Computed values

HSE06 gives Al3V(OH)12 (P1) a calculated minimum direct energy gap of 3.48 eV.
PET-OMat-S (machine-learned potential) gives HfVN2 (R3m) an average volume per atom of 12.9 Å³/atom.